First-principles data

When Ti4N5 (I4/m, #87) (compare: mixture) is calculated with LDA against the same mixture relaxed again, the energy above the competing phase assemblage in the local-density approximation is 65 meV/atom.